DFT (LDA) run on AsCsGaH (P3m1) finished: volume of the conventional unit cell (4 atoms) = 92.53 Å³
DFT-r2SCAN run on magnesium chloride (Pnnm) finished: unit cell volume (6 atoms) = 128.9 Å³, volume per atom = 21.49 Å³
DFT (LDA) run on Cr3Si-type trimolybdenum silicide finished: cell volume = 113.4 Å³, number of formula units Z = 2
PET-MAD-S 1.6 (machine-learned potential) run on ordered Sn₀.₂₅Ge₁.₇₅C (C2) finished: cell volume (24 atoms) = 375.9 Å³
DFT-r2SCAN run on H₆SnSr (R3̄) finished: unit cell volume (hexagonal axes) = 273.9 Å³, number of formula units Z = 3
DFT-r2SCAN run on FeLa₄Mg₃ (P4/mmm) finished: volume of the conventional unit cell (Z = 1) = 238.5 Å³
DFT-r2SCAN run on Cu₂Ir (C2/m) finished: unit cell volume = 151.0 Å³, number of atoms in the cell = 12
DFT-PBE run on MgInSe2I (P2/m) finished: unit cell volume (Z = 1) = 151.2 Å³
TM run on MnRhSnTi (F4̄3m) finished: unit cell volume = 234.1 Å³, number of formula units Z = 4
DFT-r2SCAN run on Zr3Co4As4 (Pm) finished: unit-cell volume (Z = 1) = 176.7 Å³
PET-OMAD-S (machine-learned potential) run on InPd₂ (Pnma) finished: volume of the conventional unit cell (Z = 4) = 194.1 Å³
DFT-r2SCAN run on Zr3SiO (Cmcm) finished: unit cell volume = 330.0 Å³, number of atoms in the cell = 20
PET-OMAD-S+D3(BJ) (machine-learned potential) run on Cd₂SeTe (P3m1) finished: conventional cell volume = 120.2 Å³, number of formula units Z = 1
DFT-PBEsol run on Rb2CdI4 (I4/mmm) finished: conventional cell volume = 621.2 Å³, number of formula units Z = 2
DFT (LDA) run on CaO₆PbZr₂ (Pmm2) finished: cell volume V = 138.0 Å³, number of formula units Z = 1
DFT-PBEsol run on ordered Mg₀.₅Zn₀.₅O (Cmmm) finished: unit cell volume (16 atoms) = 197.7 Å³